IrGe2 (Fm-3m, No. 225) by r²SCAN, harmonic → r2SCAN first phonon gap ω_top/ω_bottom (no gap = 1) 1, vibrational zero-point energy at the r²SCAN level 26.1 meV atom⁻¹, lattice vibrational entropy (r2SCAN, T = 298 K) 113.1 J/(mol K)
Ta6FeP2 (P-62m), +2.25% shear strain between [1-100] and [11-20] by PBEsol+DMFT → γel 17.820 mJ/(mol K²)
Na5AmO6 (C2/m, No. 12) by r²SCAN → phonon entropy at 50 K 18 J/(mol K), phonon entropy at 100 K 65 J/(mol K), phonon entropy at 200 K 174 J/(mol K), phonon entropy at 298 K 265 J/(mol K), phonon entropy at 600 K 452 J/(mol K), phonon entropy at 1000 K 601 J/(mol K)
FeB2 (iron diboride) (P6/mmm, No. 191) by r²SCAN, quasi-harmonic to first order, at constant pressure, with the electrons' part, if any → r2SCAN isobaric heat capacity at 300 K 50.1 J/(mol K)
Ni3AgN (Pm-3m) by r²SCAN → energy above the convex hull 9 meV atom⁻¹, cohesive energy 4.32 eV per atom, DOS(EF) 0.64 per eV per atom, γ_band 7.60 mJ/(mol K²), theoretical density 9.07 g cm⁻³
Mg6ZnIn (P4/mmm, No. 123) by r²SCAN → energy above the convex hull 34 meV atom⁻¹, cohesive energy 1.82 eV per atom, DOS(EF) 0.38 per eV per atom, γ_band 7.12 mJ/(mol K²), theoretical density 3.22 g cm⁻³
BaSrCuAl (R3m, No. 160) by r²SCAN+rVV10 → energy above the convex hull 90 meV atom⁻¹, cohesive energy 3.12 eV per atom, DOS(EF) 0.93 per eV per atom, γ_band 8.80 mJ/(mol K²), theoretical density 3.68 g cm⁻³
Rb(NH3)2Te (C2/c, No. 15) by r²SCAN+rVV10 → energy above the convex hull 20 meV atom⁻¹, cohesive energy 3.17 eV per atom, DOS(EF) 0.011 per eV per atom, γ_band 0.2 mJ/(mol K²), theoretical density 3.00 g cm⁻³, energy of formation including the spin-orbit interaction -0.478 eV per atom